First-principles data

When orthorhombic sulfur tetrabromide [Ama2] is calculated with r2SCAN+rVV10, the volume of the unit cell is 615.0 Å³, the number of formula units Z is 4 and the volume per atom is 30.75 Å³.

We ran r2SCAN+U on TiGe2V2O10 [P42/mnm] and found that its volume of the unit cell is 292.2 Å³ and its number of formula units Z is 2.

When AlBPSb [P3m1] is calculated with PBEsol+SOC, the volume of the unit cell (Z = 1) is 77.36 Å³.

When monoclinic CuAu3Sb8 [C2/m] is calculated with r2SCAN, the volume of the unit cell is 615.0 Å³ and the number of atoms in the cell is 24.

We ran r2SCAN+U on orthorhombic LiTiF3 [Fddd] and found that its volume of the unit cell (Z = 16) is 980.8 Å³.

When Mo2PtAu [Cmmm] is calculated with PBEsol, the volume of the unit cell (Z = 2) is 122.9 Å³.

We ran r2SCAN on tetragonal BaWFeP2 [I-4m2] and found that its volume of the unit cell is 201.3 Å³ and its number of formula units Z is 2.

When tetragonal YPdAl5 [P4/mmm] is calculated with r2SCAN+D3(BJ)-ATM, the volume of the unit cell is 126.0 Å³ and the number of atoms in the cell is 7.

When rhombohedral Ni2Pd5Al8 [R-3m] is calculated with r2SCAN, the volume of the unit cell (hexagonal axes) is 632.7 Å³, the number of atoms in the cell is 45 and the volume per atom is 14.06 Å³.

When Ga3Ge [P63/mmc] is calculated with r2SCAN, the volume of the unit cell is 145.3 Å³ and the number of atoms in the cell is 8.

When tetragonal CoNiCu [I4mm] is calculated with OFR2, the volume of the unit cell (6 atoms) is 64.26 Å³.

We ran r2SCAN on tetragonal HfZrRuTe [P4/nmm] and found that its volume of the unit cell is 160.0 Å³ and its number of atoms in the cell is 8.

When monoclinic BaCa2F8 [C2/m] is calculated with r2SCAN, the volume of the unit cell is 324.1 Å³, the number of formula units Z is 2 and the volume per atom is 14.73 Å³.

We ran PET-OMat-S (machine-learned potential) on trigonal MgZnSSe [P3m1] and found that its volume of the unit cell is 187.3 Å³ and its number of formula units Z is 2.

When cubic La3Au3Sb4 [I-43d] is calculated with r2SCAN+rVV10, the volume of the unit cell is 1048 Å³ and the number of formula units Z is 4.

When orthorhombic BaCuBSe3 [Pmn21] is calculated with r2SCAN, the volume of the unit cell is 660.7 Å³, the number of atoms in the cell is 24 and the volume per atom is 27.53 Å³.

When rhombohedral YAgAl4Ge2 [R-3m] is calculated with MACE-MPA-0 (machine-learned potential), the volume of the unit cell (hexagonal axes, 24 atoms) is 487.6 Å³.

We ran r2SCAN on tetragonal neodymium(III) arsenate [I41/amd] and found that its volume of the unit cell is 343.4 Å³ and its number of formula units Z is 4.

We ran HISS on trigonal Nb3TiB2Sn2 [P3m1] and found that its volume of the unit cell is 127.3 Å³, its number of atoms in the cell is 8 and its volume per atom is 15.91 Å³.

When tetragonal AgCuIn [I4/mmm] is calculated with r2SCAN, the volume of the unit cell (Z = 4) is 215.9 Å³.

We ran EAM (force field) on tetragonal MgZr3Ti2 [P4/mmm] and found that its volume of the unit cell (Z = 1) is 125.1 Å³ and its volume per atom is 20.85 Å³.

We ran PBE on goethite (HFeO2) [Pnma] (remark: not the ground state) and found that its volume of the unit cell is 138.7 Å³ and its number of formula units Z is 4.

We ran r2SCAN on Sc3Ni2 [I4/mmm] and found that its volume of the unit cell is 177.0 Å³ and its number of atoms in the cell is 10.

We ran r2SCAN on orthorhombic Sn2GeSi7 [Imm2] and found that its volume of the unit cell is 459.3 Å³ and its number of atoms in the cell is 20.